compound, space group, functional, remark, result
RbLiSm2S4, #63, r²SCAN+rVV10 shifted to the HSE06 gap, 4f levels left out, theoretical absorption onset relative to the band gap 0.43 eV; photon energy at which the direct absorption coefficient reaches 10 μm⁻¹ 3.54 eV; α at 589 nm (direct transitions only) 0.00 per μm; maximum theoretical PV efficiency for a 0.5-micrometer-thick absorber (direct absorption only) 3.4 %
NaAuUTe3, Cmcm, r²SCAN+rVV10 shifted to the HSE06 gap, -, theoretical absorption onset relative to the band gap 0.47 eV; photon energy at which the direct absorption coefficient reaches 10 μm⁻¹ 1.76 eV; α at 589 nm (direct transitions only) 12 per μm; maximum theoretical PV efficiency for a 0.5-micrometer-thick absorber (direct absorption only) 20.2 %
Ba3AlP3, #62, r²SCAN+rVV10 shifted to the HSE06 gap, -, theoretical absorption onset relative to the band gap 0.39 eV; photon energy at which the direct absorption coefficient reaches 10 μm⁻¹ 2.41 eV; α at 589 nm (direct transitions only) 6.0 per μm; maximum theoretical PV efficiency for a 0.5-micrometer-thick absorber (direct absorption only) 22.1 %
AgCuBr6, #2, r²SCAN+rVV10 shifted to the HSE06 gap, -, theoretical absorption onset relative to the band gap 0.10 eV; photon energy at which the direct absorption coefficient reaches 10 μm⁻¹ 1.22 eV; maximum theoretical PV efficiency for a 0.5-micrometer-thick absorber (direct absorption only) 29.7 %
CsRbAgSb, #40, r²SCAN+rVV10 shifted to the HSE06 gap, -, theoretical absorption onset relative to the band gap 0.27 eV; photon energy at which the direct absorption coefficient reaches 10 μm⁻¹ 2.35 eV; α at 589 nm (direct transitions only) 1.1 per μm; maximum theoretical PV efficiency for a 0.5-micrometer-thick absorber (direct absorption only) 20.9 %
CuReF6, #9, r²SCAN shifted to the HSE06 gap, -, theoretical absorption onset relative to the band gap 0.04 eV; photon energy at which the direct absorption coefficient reaches 10 μm⁻¹ 2.23 eV; α at 589 nm (direct transitions only) 0.00 per μm; maximum theoretical PV efficiency for a 0.5-micrometer-thick absorber (direct absorption only) 17.8 %
K2MgZr2S6, #12, r²SCAN+rVV10 shifted to the HSE06 gap, -, theoretical absorption onset relative to the band gap 0.63 eV; photon energy at which the direct absorption coefficient reaches 10 μm⁻¹ 3.21 eV; α at 589 nm (direct transitions only) 0.00 per μm; maximum theoretical PV efficiency for a 0.5-micrometer-thick absorber (direct absorption only) 2.9 %
Na3Sr3SbAs2, P-62m, r²SCAN+rVV10 shifted to the HSE06 gap, -, theoretical absorption onset relative to the band gap 0.38 eV; photon energy at which the direct absorption coefficient reaches 10 μm⁻¹ 2.45 eV; α at 589 nm (direct transitions only) 3.8 per μm; maximum theoretical PV efficiency for a 0.5-micrometer-thick absorber (direct absorption only) 23.3 %